Calculated properties

| Crystal | Space group | Functional | Volume [Å³ per atom] |
|---|---|---|---|
| PdAgTi4Zr6 | #139 | r2SCAN+rVV10 | 20 |